- Zr3Ga in Pmmn: PET-OMAD-S (machine-learned potential) lowest zone-centre optic mode frequency (negative when imaginary) 39.83 1/cm
- GaBP2 in P-4m2, -1% uniaxial strain along [001]: optPBE-vdW V/N 16.0 Å^3/atom
- Li3CrPu3S8 in R-3m: r2SCAN largest on-site spin moment (sphere-integrated) 4.61 Bohr magnetons
- NbFe4Co in F-43m: r2SCAN magnetic moment on the niobium atom -0.83 Bohr magnetons, magnetic moment on the iron atom 2.42 Bohr magnetons, magnetic moment on the cobalt atom 1.96 Bohr magnetons
- Ag2Hf(PO4)2 in P-3, p-type carriers: r2SCAN + spin-orbit coupling (remark: The holes are so heavy that they may hop rather than move in bands, which the calculation assumes) Seebeck coefficient S at T = 900 K and doping concentration 1e+18 cm⁻³ 868 μV K⁻¹, Seebeck coefficient S at T = 900 K and doping concentration 1e+19 cm⁻³ 670 μV K⁻¹, Seebeck coefficient S at T = 900 K and doping concentration 1e+20 cm⁻³ 471 μV K⁻¹, Seebeck coefficient S at T = 900 K and doping concentration 1e+21 cm⁻³ 271 μV K⁻¹
- Al2BiSb in I-42d, missing Bi atom, in the growth that favours it most: r2SCAN+rVV10 with HSE06 band edges (remark: further charges may be stable) formation energy in the +3 charge state with the Fermi level at the valence band maximum 3.11 eV, formation energy in the +2 charge state with the Fermi level at the valence band maximum 3.02 eV, formation energy in the +1 charge state with the Fermi level at the valence band maximum 2.72 eV, formation energy in the 0 charge state with the Fermi level at the valence band maximum 3.27 eV, formation energy in the -1 charge state with the Fermi level at the valence band maximum 3.66 eV, formation energy in the -2 charge state with the Fermi level at the valence band maximum 4.49 eV
- MnRh4 in I4/m: PBEsol+DMFT at 600 K with a fixed double counting spectral weight on magnetic ions normalised to the total at the poorer edge of the DMFT energy gap, assigned 0 if there is no gap or a broad band sets it 0.00 %
- Mg2Ni2Al in C2/c: r2SCAN Ni 3d electron count per atom (filled states) 9.0, occupied Ni 3d band center relative to the Fermi level -1.85 eV, Al 3p electron count per atom (filled states) 3.0, occupied Al 3p band center relative to the Fermi level -3.28 eV
- Na2In2B2P4O16(OH)2 in P21/c: r2SCAN CBM effective mass 0.60 m₀
- Sr2InTaO6 in Fm-3m: r2SCAN mean net atomic charge of Sr from Bader analysis 1.65 e, mean net atomic charge of In from Bader analysis 2.01 e, mean net atomic charge of Ta from Bader analysis 3.01 e, mean net atomic charge of O from Bader analysis -1.39 e
- K2BaHgSb2 in Pmc21: r2SCAN+rVV10 modulus of rigidity (G) 12 GPa, tensile modulus 32 GPa
- Fe7O11 in C2/c: r2SCAN+U net magnetic moment μ 0.00 μ_B/atom
- Sr2MnNpO6 in P21/c: r2SCAN+U energy above the convex hull 0.0 meV/atom, mass density 6.69 g/cm3, energy of formation including the spin-orbit interaction -3.157 eV/atom
- Pt2Te3 in R-3m, Sb substituting for Pt (next to 3 Pt and 3 Te), 1 in 16: HSE06+D3(BJ) energy of substitution 1.47 eV
- V7Sn in I4/mmm: r2SCAN interband ε_2 at 3 eV 24, interband ε_2 at 5 eV 8.0
- Gd5Sb3 in P63/mcm: r2SCAN+rVV10 d ln M/d ln V 0.10, bulk modulus under hydrostatic loading 66.8 GPa
- MgZnMo2O8 in P2: LDA ΔE_f -2.56 eV/atom
- K3Sc2RhO6 in C2/m: r2SCAN electron DOS mass m_de 9.2 m₀, electron effective density of states (Nc) at 300 K 7e+20 per cm³, energy of the next conduction band above the lowest one 0.00 eV, valence-band hole effective mass 6.3 m₀, hole density-of-states effective mass 8.8 m₀, VB effective density of states at 300 K 6.5e+20 per cm³
- beta-Hf2O(PO4)2, at 300 K: r2SCAN cubic-to-harmonic force ratio in percent at classical thermal displacements 12, percent of heat-carrying phonon scattering due to four-phonon processes 13, Wigner coherence term as a percentage of total κ_L 6
- RbAuSeTe2 in C2/c: r2SCAN direction-averaged hole mass m_h (harmonic mean) 0.631 m₀
- Yb2Sn in P63/mmc: r2SCAN interband ε_2 at 3 eV 11, interband ε_2 at 5 eV 7.1
- TlIn2Ga3I6 in C2/m: r2SCAN+rVV10 average QTAIM atomic volume of Tl 33.0 Å³, average QTAIM atomic volume of In 31.7 Å³, average QTAIM atomic volume of Ga 24.6 Å³, average QTAIM atomic volume of I 46.7 Å³
- Cs2Zn2(SO4)3 in P213: HSE06 calculated minimum vertical gap between the valence and conduction bands 6.39 eV, calculated band gap with SOC 6.37 eV, mass density 4.25 g/cm3, decomposition energy ΔE_d (compound minus competing phases) 47 meV/atom
- YPt3Sb in I4mm: r2SCAN average interband ε₂ between 800 and 2500 nm 27